{"formula": "Cs2MgTe2", "sg": "Ibam", "xc": "DFT (r2SCAN)", "conventional cell volume (20 atoms) [Å³]": 912.0}
{"formula": "V4Mn3Cs3O16", "sg": "P-1, triclinic", "xc": "r2SCAN+U", "conventional cell volume [Å³]": 436.5, "number of atoms in the cell": 26}
{"formula": "Sr2N", "sg": "R-3m", "xc": "DFT (PBE)", "conventional cell volume (hexagonal axes) [Å³]": 268.7, "number of atoms in the cell": 9}
{"formula": "Mg13Mn", "sg": "C2/m", "xc": "DFT (PBEsol)", "remark": "not the ground state", "conventional cell volume (Z = 2) [Å³]": 608.9}
{"formula": "Sn2CaSrTe4", "sg": "P2/m, monoclinic", "xc": "hybrid DFT (HSE06)", "conventional cell volume [Å³]": 272.3, "number of formula units Z": 1}
{"formula": "Pt2YBa3O9", "sg": "P-3m1, trigonal", "xc": "DFT (r2SCAN)", "conventional cell volume [Å³]": 212.6, "number of formula units Z": 1}
{"formula": "AlIn3N2As2", "sg": "P3m1, trigonal", "xc": "DFT (r2SCAN)", "conventional cell volume [Å³]": 159.7, "number of atoms in the cell": 8}
{"formula": "BiIn2P", "sg": "I-42d, tetragonal", "xc": "r2SCAN+rVV10", "conventional cell volume [Å³]": 495.7, "number of atoms in the cell": 16}
{"formula": "ordered Sn0.25Ge0.5Si0.25", "sg": "R3, rhombohedral", "xc": "hybrid DFT (HSE06)", "conventional cell volume (hexagonal axes) [Å³]": 862.6, "number of atoms in the cell": 36}
{"formula": "InHgPTe", "sg": "R3m, rhombohedral", "xc": "SOGGA", "conventional cell volume (hexagonal axes) [Å³]": 350.0, "number of formula units Z": 3}
{"formula": "ordered Hg0.5Cd0.5I2", "sg": "P-1, triclinic", "xc": "DFT (r2SCAN)", "conventional cell volume (6 atoms) [Å³]": 240.8, "volume per atom [Å³]": 40.14}
{"formula": "Zn3MgSTe3", "sg": "Amm2, orthorhombic", "xc": "DFT (r2SCAN)", "conventional cell volume (16 atoms) [Å³]": 438.6}